| Crystal | Space group | Case | Functional | Work function [eV] |
|---|---|---|---|---|
| Sc2Sb(110) surface | P4/nmm, tetragonal | terminated by half a layer of Sc, with ScSb beneath | r2SCAN | 3.35 |
| PuWC2(001) surface | Pnma, orthorhombic | C-terminated, with W beneath | r2SCAN | 4.34 |
| Hf2Ni2Sn(100) surface | P42/mnm, tetragonal | film 7.0 angstroms in thickness | HSE06 | 3.82 |
| ErFe2Si2 | I4/mmm | (105) surface | r2SCAN | 3.63 |
| Ir2In3(0001) surface | P-3m1, trigonal | film 22.0 angstroms in thickness | HSE06 | 4.25 |
| Sr6GeN2(010) surface | C2/m, monoclinic | film 7.9 angstroms in thickness | r2SCAN | 2.49 |
| VNi3 | Pmmn | (001) surface, 8.7 Å film | HSE12 | 4.93 |
| UAuSn | P63/mmc | (11-20) surface, 5.0 Å film | r2SCAN | 4.04 |
| Pt4B3 | C2/c | (100) surface, ending in Pt over B | r2SCAN | 5.36 |
| antiperovskite La3InC(111) surface | - | C-terminated, with La3In beneath | r2SCAN | 2.78 |
| Nb5MoSn2(001) surface | P-4m2, tetragonal | Nb2Sn-terminated, with Mo beneath | r2SCAN | 4.16 |
| LaPd3Si2 | C2/m | (11-3) surface | r2SCAN | 3.97 |